Calculations on P-6m2 ZrTe(10-10) on P42/mnm FeGa3(001) with r²SCAN+rVV10 (remark: this method failed a lab check: work of separation) yield a W_sep of 0.728 J/m2.